First-principles data

crystal	symmetry	case	method	remark	result
CsKS	P42/mmc	-	PET-OMAD-S (machine-learned potential)	-	formation enthalpy -1.0 eV/atom
LaTeCl	P4/nmm, #129	-	r²SCAN+rVV10	-	La 5d orbital occupancy per atom 1.7; La 4f orbital occupancy per atom 0.2; lanthanum 4f band centre (filled states only, valence band top at zero) -1.93 eV; Te 5s orbital occupancy per atom 1.7; tellurium 5s band centre (filled states only, valence band top at zero) -10.11 eV; Te 5p orbital occupancy per atom 4.5
Nb3Ru	Pm-3n, #223	-	PET-OMAD-S (machine-learned potential)	-	VRH shear modulus G 72.07 GPa; Hill Young's modulus EH 192.1 GPa; elastic stiffness constant C11 326.4 GPa; elastic stiffness constant C12 123.9 GPa; elastic stiffness constant C44 57.23 GPa; highest Γ-point phonon frequency of the simulation cell 271.7 1/cm
GaAl3N3P	Amm2	-	DFT-r2SCAN	-	atomic volume 13 Å3/atom
Ba3Cu3Sc4O12	I4/mcm, #140	at 300 K	DFT-r2SCAN	-	lattice thermal conductivity (kL) 2.4 W/mK; κ_lat without phonon-isotope scattering 2.4 W/mK; κph with boundary scattering for 100 nm grains 1.9 W/mK; thermal diffusivity of the lattice 0.94 mm²/s; volumetric heat capacity at constant volume 2.50 MJ/(m³ K); heat-capacity-weighted anharmonic linewidth (% of frequency) 2.4
Tl2Ag2USe4	C2/m, #12	-	r²SCAN+rVV10 shifted to the HSE06 gap	-	zero-frequency electronic refractive index 2.87; electronic part of the relative permittivity (εel) 8.24; optical constant n at 589 nm 3.23; zero-frequency electronic birefringence Δn(0) 0.112; birefringence (λ = 589 nm) 0.186; direct-transition absorption onset at α = 1 × 10⁴ cm⁻¹ 1.86 eV
PKU-5 (Al4B6O15)	-	Be on B's site, site 9b at 0.18 0.04 0.31, in the growth that favours it most	r²SCAN with HSE06 band edges	further charges may be stable	formation energy for EF in the middle of the band gap 0.39 eV
W2Ir5Pt	Amm2, #38	-	DFT-r2SCAN	-	wavelength of the dip in reflectivity 630 nm; reflectance at the dip 55 %
AgCd2InS4	Cm	-	r²SCAN+rVV10	-	lattice thermal conductivity along the most conductive direction at 300 K (BTE, r2SCAN) 1.50 W/mK
ScZrIr2	Fm-3m, #225	-	DFT-r2SCAN	-	electronic density of states near the Fermi level (within about 0.2 eV) 0.766 states/eV per atom; Fermi velocity averaged over the Fermi surface 4.978 10⁵ m/s
ordered Sn0.75Ge0.25Te	R3m, #160	-	HSE06 with spin–orbit coupling	-	intrinsic carrier concentration at 300 K 6e+16 cm⁻³; intrinsic carrier concentration at 600 K 1.2e+18 cm⁻³; intrinsic carrier concentration at 900 K 6.6e+18 cm⁻³
PdAu2Zn8	Imm2, #44	-	DFT-r2SCAN	-	ħω_p (intraband, unscreened) 6.51 eV; lowest principal unscreened plasma frequency 5.34 eV; lowest plasmon energy 12.45 eV; plasmonic FOM (−Re ε/Im ε) at 633 nm 0.64; opaque-surface solar absorptance α_sol 24 %; daylight transmittance of a 10 nm film 18 %
SrBi2O4	C2/m, #12	at 300 K	r²SCAN+rVV10	-	median vg (heat carriers, lowest-κ direction) 1.1 km/s; median phonon scattering time for heat-carrying modes in the direction of poorest heat conduction 26 ps
ZnIn6Sn2	C2/m, #12	119Sn Mössbauer spectrum	DFT-r2SCAN	-	Sn IS vs. CaSnO3 or SnO2 2.68 mm/s; quadrupole splitting (QS) at the Sn site 0.47 mm/s; EFG Vzz (Sn) -5.40 ×10²¹ V/m²; asymmetry parameter of the electric field gradient at Sn 0.52
cubic perovskite potassium nickel trifluoride	-	-	BLYP	in its own antiferromagnetic order	net spin moment 0.0 μ_B/atom
ScTi2Ru3	P4/mmm, #123	-	DFT-r2SCAN	-	interband contribution to ε2 at 3 eV 29; interband contribution to ε2 at 5 eV 14
AlB2-type uranium diboride(11-20) slab	-	10.7 Å film	DFT-HSE06	-	electronic density of states near the Fermi level (within about 0.2 eV) 0.507 states/eV per atom
Sc2NiAs2	P63/mmc, #194	-	DFT-r2SCAN	-	computed band-gap energy 0.0 eV
Mg2Sn2AsP3	C2, #5	-	DFT-HSE06	-	computed Eg (direct) 1.92 eV; computed electronic band gap Eg with SOC included 1.89 eV; computed direct gap Eg,dir with spin-orbit coupling included 1.89 eV
Ta2MoS5Se	Cm	-	DFT (LDA)	-	computed band-gap energy 0.0 eV
alpha-quartz SiO2	P3221	C on Si's site next to Zr on Si's site	PBE0	-	(1+/0) donor level above the valence band 1.56 eV; (0/1−) acceptor level above the valence band 6.83 eV
LaYOs4	Pmma, #51	2 + 2 superlattice	DFT-r2SCAN	-	atomic volume 19 Å3/atom
Na2HgO2	I4/mmm, #139	Cl_O center, in the growth that favours it most	r²SCAN with HSE06 band edges	-	formation energy (charge +1, Fermi level at VBM) 0.42 eV; formation energy (charge 0, Fermi level at VBM) 2.30 eV; formation energy (charge -1, Fermi level at VBM) 4.71 eV
elpasolite Rb2NaBiF6	-	-	DFT-r2SCAN	-	average electron effective mass 1.80 m₀
T2-Ta5B2Si	-	V_Ta^0 center (4-fold site), 32-atom cell, from the pure elements	DFT-PBEsol	-	formation enthalpy 3.1 eV
CoPt3O6	Cmmm, #65	-	r²SCAN+U	-	Néel temperature TN 10 K; MFA critical temperature Tc 15 K; TCW -13 K; spin wave (SW) bandwidth WSW 3.1 meV; maximum magnon velocity v_max 1.4 km/s; minimum magnon velocity v_min 0.74 km/s
CuNi2IrO6	R3, #146	at 600 K	r²SCAN+U	-	phonon frequency below which 50% of the heat is carried 72 1/cm; phonon frequency below which 90% of the heat is carried 152 1/cm
Mg4RhIrGe2	P-6m2, #187	-	DFT-r2SCAN	-	interband contribution to ε2 at 0.5 eV 3.0; interband contribution to ε2 at 0.75 eV 16; interband contribution to ε2 at 1 eV 18; interband contribution to ε2 at 1.25 eV 16; interband contribution to ε2 at 1.5 eV 13; interband contribution to ε2 at 2 eV 15
C10H8Br2Cl2CuN2	P21/c	-	r²SCAN+rVV10 shifted to the HSE06 gap	-	direct-transition absorption onset at α = 1 × 10⁴ cm⁻¹ 3.44 eV; computed absorption threshold measured from the band-gap energy 0.01 eV; direct-transition absorption onset at α = 10 × 10⁴ cm⁻¹ 5.17 eV; absorption coefficient at 589 nm from direct transitions 0.00 per μm; ideal solar cell efficiency for a 0.5 μm thick absorber with direct absorption only 0.5 %
bismuth tungstate	C2/m, #12	-	DFT-r2SCAN	-	K0 109 GPa
Cs2Mg3F8	C2/m, #12	-	DFT-r2SCAN	-	DOS effective mass md* of the conduction band 0.56 m₀; CB effective density of states at 300 K 1.1e+19 cm⁻³; energy offset of the second conduction band from the first 1.07 eV; hole eff. mass 9.8 m₀; hole density-of-states effective mass 9.2 m₀; valence-band effective DOS at 300 K 7e+20 cm⁻³
tetragonal HgCdTe2(100) [zincblende (110)]/orthorhombic HfGeTe4(010)	-	-	r²SCAN+rVV10	-	W_sep 0.16 J m-2; shortest interfacial contact distance 3.40 Å; interfacial dipole -0.16 eV